First-principles data

Q: What does PBEsol+DMFT give for a (10-10)-oriented surface of Co in P6/mmm, #191 (11.2 Å film)?
A: The coefficient of the T-linear term in the electronic heat capacity is 25.15 mJ/(mol K²).

Q: What does PBEsol+DMFT give for Ta2NbCN2 in Cm?
A: The coefficient of the T-linear term in the electronic heat capacity is 6.114 mJ/(mol K²).

Task: estimate the PBEsol+DMFT result for Co3Ni2Ru2 in Cm, #8.
Answer: coefficient of the T-linear term in the electronic heat capacity 54.033 mJ/(mol K²)

Task: estimate the PBEsol+DMFT result for Ca2NiRh in Immm, #71.
Answer: coefficient of the T-linear term in the electronic heat capacity 5.152 mJ/(mol K²)

Q: What does PBEsol+DMFT give for Nb4P5 in I4/m, #87?
A: The coefficient of the T-linear term in the electronic heat capacity is 12.555 mJ/(mol K²).

Q: What does PBEsol+DMFT give for RhSbTe in Pmn21, #31?
A: The coefficient of the T-linear term in the electronic heat capacity is 1.137 mJ/(mol K²).

Q: What does PBEsol+DMFT give for Co2GeSiSr in I4mm, #107 (on the lattice of SrRh2SiGe)?
A: The coefficient of the T-linear term in the electronic heat capacity is 22.545 mJ/(mol K²).

Q: What does PBEsol+DMFT give for CoGe2Ir3 in P-6m2, #187 (at 8 GPa)?
A: The coefficient of the T-linear term in the electronic heat capacity is 11.124 mJ/(mol K²).

Task: estimate the PBEsol+DMFT result for Ir3Ru in Pm-3m, #221.
Answer: coefficient of the T-linear term in the electronic heat capacity 9.688 mJ/(mol K²)

Task: estimate the PBEsol+DMFT result for B20 CoSi in P213, #198 (-2.4% uniaxial strain along [110]).
Answer: coefficient of the T-linear term in the electronic heat capacity 0.946 mJ/(mol K²)
In the lab, unstrained CoSi (P213) shows a Sommerfeld coefficient of 1.3 mJ/(mol K²).

Q: What does PBEsol+DMFT give for Al5Co2Pt in I4/mmm, #139?
A: The coefficient of the T-linear term in the electronic heat capacity is 12.040 mJ/(mol K²).

Task: estimate the PBEsol+DMFT result for MoNb2S2Se4 in P3m1, #156 (+2.4% uniaxial strain along [11-20]).
Answer: coefficient of the T-linear term in the electronic heat capacity 15.912 mJ/(mol K²)

Task: estimate the PBEsol+DMFT result for La3RhIn3Sn2 in P-62m.
Answer: coefficient of the T-linear term in the electronic heat capacity 8.883 mJ/(mol K²)

Q: What does PBEsol+DMFT give for CoNiGa2 in P4/mmm (1 + 1 superlattice)?
A: The coefficient of the T-linear term in the electronic heat capacity is 6.140 mJ/(mol K²).

Task: estimate the PBEsol+DMFT result for HfNi6Ge6 in P6/mmm.
Answer: coefficient of the T-linear term in the electronic heat capacity 23.01 mJ/(mol K²)

Task: estimate the PBEsol+DMFT result for Sb2V in I4/mcm, #140 (on the lattice of FeSb2).
Answer: coefficient of the T-linear term in the electronic heat capacity 11.340 mJ/(mol K²)